## LaMgSbAs (P4/nmm, #129)
DFT-r2SCAN results
density: 5.78 g/cm³
energy above competing phases: 148 meV/atom
cohesive energy: 3.77 eV/atom
states at Fermi level: 0.44 per eV per atom